{"formula": "Sr₃Ca₃Zn₄", "sg": "Amm2, orthorhombic", "xc": "r2SCAN meta-GGA", "C_abs/V of a small sphere in water (400–700 nm) [μm²/μm³]": 66, "C_abs/V of a small sphere in water (700–1350 nm) [μm²/μm³]": 4.6}
{"formula": "Ba₂AgIn₃Al₄", "sg": "P4̄m2, tetragonal", "xc": "r2SCAN meta-GGA", "barium 5p occupation number per atom": 5.9, "barium 5p band centre (filled states only, Fermi level at zero) [eV]": -13.66, "silver 4d occupation number per atom": 9.8, "silver 4d band centre (filled states only, Fermi level at zero) [eV]": -4.99, "indium 5s occupation number per atom": 1.1, "indium 5s band centre (filled states only, Fermi level at zero) [eV]": -6.02}
{"formula": "2-MnP₄", "case": "temperature: 600 K", "xc": "r2SCAN meta-GGA", "third-order force as a percentage of the second-order force for classical thermal displacements": 16, "four-phonon share of heat-carrying phonon scattering in per cent": 7, "coherence contribution to lattice thermal conductivity in percent": 1}
{"formula": "CdZn3Se2Te2", "sg": "Pm", "case": "-2.4% biaxial strain in the (010) plane", "xc": "Stillinger-Weber (force field)", "strain-induced change in total energy [meV/atom]": 11.04, "mean biaxial stress (tension positive) [GPa]": -2.778}
{"formula": "RaPb₂Br₆", "sg": "P3̄1m, trigonal", "xc": "r2SCAN+rVV10", "E(VB) − E(VB−1) [eV]": 0.16}
{"formula": "Al₀.₄₈Hf₀.₄₂Si₀.₀₅Zr₀.₀₅O₁.₀₁₂N₀.₄₉₉ glass", "xc": "r2SCAN+rVV10", "remark": "a learned potential made the glass", "high-frequency dielectric constant": 4.26, "ε_static": 14.8}
{"formula": "(001) LiCa₃Ni₈O₁₆ surface", "sg": "Pm, monoclinic", "xc": "r2SCAN meta-GGA", "surface energy [J m-2]": 1.15}
{"formula": "a-Sc₀.₉Si₀.₁O₁.₅₅ in contact with 4H-SiC", "xc": "r2SCAN with hybrid band edges", "remark": "a learned potential made the glass; this method failed a lab check: barrier for electrons", "CBO (Sc₀.₉Si₀.₁O₁.₅₅ relative to 4H-SiC) [eV]": 0.969}
{"formula": "Ca2YPt4Ge3", "sg": "P-4m2", "xc": "r2SCAN meta-GGA", "unscreened Drude ħω_p [eV]": 3.53, "minimum unscreened plasma energy over polarizations [eV]": 3.02, "lowest plasmon energy [eV]": 14.51, "localised surface plasmon Q factor (−ε_1/ε_2) for 633 nm light": 0.18, "solar absorptance at zero transmittance [%]": 45, "daylight transmission at 10 nm thickness [%]": 41}
{"formula": "Hf₂TiIrAu₂Al₃", "sg": "Amm2, orthorhombic", "xc": "r2SCAN meta-GGA", "mean atomic volume [Å3/atom]": 17.3}
{"formula": "AgMn₂InSe₄", "sg": "I4̄2m, tetragonal", "xc": "r2SCAN+rVV10", "d_NN(Mn–Se) [angstrom]": 2.52, "d_NN(In–Se) [angstrom]": 2.59, "d_NN(Ag–Se) [angstrom]": 2.63}
{"formula": "MgF2", "sg": "Pbcn", "xc": "r2SCAN meta-GGA", "lattice vibrational free energy at 50 K [meV/atom]": 61, "lattice vibrational free energy at 100 K [meV/atom]": 60, "lattice vibrational free energy at 200 K [meV/atom]": 52, "lattice vibrational free energy at 298 K [meV/atom]": 37, "lattice vibrational free energy at 600 K [meV/atom]": -47, "lattice vibrational free energy at 1000 K [meV/atom]": -215}
{"formula": "C₃H₁₀N₂O₃", "sg": "P2₁/c, monoclinic", "xc": "r2SCAN+rVV10", "energy above hull (E_hull) [meV/atom]": 64, "cohesive energy [eV per atom]": 4.19, "calculated density [g/cc]": 1.52}
{"formula": "C16H8O9Sn3", "sg": "P-1", "xc": "r2SCAN+rVV10", "energy above hull (E_hull) [meV/atom]": 220, "cohesive energy [eV per atom]": 5.50, "calculated density [g/cc]": 2.83, "ΔH_f (incl. SOC) [eV per atom]": -0.551}
{"formula": "C₁₃H₂₀Br₂O₅", "sg": "P1, triclinic", "xc": "r2SCAN+rVV10", "single-crystal elastic constant C45 [GPa]": 0.5, "single-crystal elastic constant C46 [GPa]": -1.7, "single-crystal elastic constant C56 [GPa]": 0.0}
{"formula": "rhombohedral Sb2Te3", "sg": "R-3m", "xc": "HSE06 hybrid DFT", "remark": "without spin-orbit coupling", "theoretical band gap E_g [eV]": 0.48, "experiment": "band gap 0.3 eV (tetradymite, 298 K)"}
{"formula": "Ca₃C₃Se", "sg": "P3m1, trigonal", "xc": "r2SCAN meta-GGA", "electron density-of-states effective mass [m_e]": 3.6, "N_c at 300 K [cm⁻³]": 1.7e+20, "ΔE to next CB [eV]": 0.56, "hole mass [m_e]": 4.0, "density-of-states mass m_d* for holes [m_e]": 5.9, "effective density of states for holes at T = 300 K [cm⁻³]": 3.6e+20}
{"formula": "Si₃₆.₃₆N₁₈.₁₈O₄₅.₄₅ glass", "case": "nitrogen monovacancy, site-averaged", "xc": "r2SCAN meta-GGA", "remark": "the same calculation in HSE06 failed its lab check in oxides; a learned potential made the glass", "(+2/+1) thermodynamic transition level above the valence band edge [eV]": -0.59, "(+1/0) thermodynamic transition level above the valence band edge [eV]": 1.99, "(0/−1) thermodynamic transition level above the valence band edge [eV]": 2.62, "(+1/−1) thermodynamic transition level above the valence band edge [eV]": 2.30}
{"formula": "Y3Mg2Au3", "sg": "P63/mcm", "xc": "r2SCAN meta-GGA", "density of states at the Fermi energy [per eV per atom]": 0.66}
{"formula": "Rh₂Ge", "sg": "Fm3̄m, cubic", "xc": "HSE06 hybrid DFT", "theoretical band gap E_g [eV]": 0.00}
{"formula": "Pd₉Cu₂Bi", "sg": "P4/mmm, tetragonal", "xc": "HSE06 hybrid DFT", "electronic density of states near the Fermi level (within about 0.4 eV) [states/eV per atom]": 0.514}
{"formula": "Ag₂SnGeS₄", "sg": "Ama2, orthorhombic", "case": "119Sn Mössbauer spectroscopy", "xc": "r2SCAN meta-GGA", "chemical isomer shift of tin relative to SnO₂ or CaSnO₃ [mm/s]": 3.72, "quadrupole splitting ΔE_Q of Sn [mm/s]": -0.49, "principal component of the electric field gradient at the tin site [×10²¹ V/m²]": 5.65, "η of the EFG at Sn": 0.57}
{"formula": "La₃PTe₂", "sg": "C2/m, monoclinic", "xc": "r2SCAN+rVV10", "C_abs/V of a small sphere in water (400–700 nm) [μm²/μm³]": 8.3, "C_abs/V of a small sphere in water (700–1350 nm) [μm²/μm³]": 21}
{"formula": "AlAs (100)/BiSe₂ (100) interface", "xc": "r2SCAN+rVV10", "work of interfacial separation [J m-2]": 1.57, "minimum distance across the interface d_min [angstrom]": 2.42}
{"formula": "HfC (100)/Co₂B (101) interface", "xc": "r2SCAN+rVV10", "work of interfacial separation [J m-2]": 3.67, "minimum distance across the interface d_min [angstrom]": 1.70, "work function difference (HfC minus Co₂B) [eV]": -0.36}
{"formula": "β-Al₂TiO₅", "sg": "Cmcm, orthorhombic", "xc": "HSE06 hybrid DFT", "lattice thermal conductivity (LTC) along the highest-LTC direction, HSE06-BTE, 600 K [W m⁻¹ K⁻¹]": 6.25}
{"formula": "Cs₂LiVS₄", "sg": "Fddd, orthorhombic", "case": "electron transport", "xc": "r2SCAN + spin-orbit coupling", "highest power factor normalised by the relaxation time at 300 K [×10¹⁰ W/(m K² s)]": 5.1, "highest power factor normalised by the relaxation time at 600 K [×10¹⁰ W/(m K² s)]": 13, "highest power factor normalised by the relaxation time at 900 K [×10¹⁰ W/(m K² s)]": 18}
{"formula": "CoTiO₃", "sg": "R3c, rhombohedral", "xc": "r2SCAN+DMFT at 600 K", "magnetic-ion PDOS normalized to the total DOS at the poorer DMFT gap edge (0 when the gap is absent or determined by a wide band) [%]": 13}
{"formula": "perfluoropentacene (C₂₂F₁₄)", "xc": "r2SCAN+rVV10", "average net Bader charge per C atom [e]": 0.42, "average net Bader charge per F atom [e]": -0.66}
{"formula": "Ti4CoAl3", "sg": "Cm", "case": "+1% biaxial strain in the (001) plane, other dimensions held", "xc": "SOGGA11", "electronic density of states near the Fermi level (within about 0.2 eV) [states/eV per atom]": 0.977}
{"formula": "Zr₂NiSiP", "sg": "P6₃/mmc, hexagonal", "xc": "r2SCAN meta-GGA", "zirconium 4d occupation number per atom": 3.1, "zirconium 4d band centre (filled states only, Fermi level at zero) [eV]": -2.56, "nickel 3d occupation number per atom": 8.9, "nickel 3d band centre (filled states only, Fermi level at zero) [eV]": -1.97, "silicon 3p occupation number per atom": 3.2, "silicon 3p band centre (filled states only, Fermi level at zero) [eV]": -3.04}
{"formula": "BaMgBiF", "sg": "P4/nmm", "case": "(101) surface, ending in Ba over MgF, from the bulk band edges", "xc": "r2SCAN+rVV10", "E_vac − E_CBM [eV]": 1.55}